DFT results

Q: What does HSEsol give for BaSr3Mg4 (space group Im-3m)?
A: The calculated energy gap is 0.0 eV.

Q: What does r2SCAN+rVV10 shifted to the HSE06 gap give for orthorhombic RuOClF (space group Imm2, no. 44)?
A: The direct absorption coefficient at 589 nm is 0.00 per μm and the maximum theoretical PV efficiency for a 0.5-micrometer-thick absorber (direct absorption only) is 16.8 %.

Task: estimate the r2SCAN meta-GGA result for tetragonal Th2Ni2Bi (space group P4/mbm, no. 127).
Answer: enthalpy of formation -0.5 eV/atom

Task: estimate the r2SCAN meta-GGA result for A15 Mo3Si (space group Pm-3n).
Answer: orientation-averaged linear CTE (100 K) 2.8 ppm/°C, orientation-averaged linear CTE (200 K) 5.0 ppm/°C, orientation-averaged linear CTE (300 K) 5.8 ppm/°C, orientation-averaged linear CTE (400 K) 6.1 ppm/°C, orientation-averaged linear CTE (500 K) 6.2 ppm/°C and orientation-averaged linear CTE (700 K) 6.4 ppm/°C
In experiments on it, the linear thermal expansion coefficient is 7.11 10⁻⁶/K (cubic).

Q: What does r2SCAN+rVV10 give for orthorhombic K2SnCl4 (space group Cmmm, no. 65)?
A: The average Bader charge of K is 0.86 e, the average Bader charge of Sn is 1.32 e and the average Bader charge of Cl is -0.76 e.

Q: What does r2SCAN meta-GGA give for hexagonal Ba3Ir(CN)3 (space group P63/m, no. 176)?
A: The avg. Bader vol. (Ba) is 27.9 Å3, the avg. Bader vol. (Ir) is 31.6 Å3, the avg. Bader vol. (C) is 10.4 Å3 and the avg. Bader vol. (N) is 20.6 Å3.

Q: What does HSE06 hybrid DFT give for nickel replacing gallium (Ni_Ga) in rhombohedral HgGa4P4Se (space group R3m, no. 160) (crystallographic site 3a located at 0, 0, 0.59)?
A: The (0/−1) thermodynamic transition level above the valence band edge is 0.02 eV, the (0/−1) thermodynamic transition level below the conduction band edge is 1.62 eV, the (−1/−2) thermodynamic transition level above the valence band edge is 1.19 eV and the (−1/−2) thermodynamic transition level below the conduction band edge is 0.44 eV.

Q: What does r2SCAN meta-GGA give for orthorhombic La4Ni3Si (space group Pmm2, no. 25)?
A: The Si 3p electron count per atom (filled states) is 3.0 and the band center ε_3p − E_F of occupied Si states is -2.34 eV.

Task: estimate the r2SCAN meta-GGA result for tetragonal BaNi2AsP (space group I4mm, no. 107).
Answer: enthalpy of formation -0.8 eV/atom

Task: estimate the TASK result for the neutral sulfur vacancy (V_S) (site 4 of 4) in triclinic Ag2SbAlS4 (space group P1, no. 1) (32-atom host supercell).
Answer: calculated largest spacing between adjacent energy levels near the Fermi level 1.730 eV and calculated energy gap between occupied and unoccupied states 1.730 eV

Q: What does r2SCAN+U+rVV10 give for monoclinic Cu2PuCl6 (space group P21/c, no. 14)?
A: The average Bader charge of Cu is 0.67 e, the average Bader charge of Pu is 2.19 e and the average Bader charge of Cl is -0.59 e.

Task: estimate the r2SCAN meta-GGA result for tetragonal YRhGe3 (space group I4mm, no. 107).
Answer: enthalpy of formation -0.7 eV/atom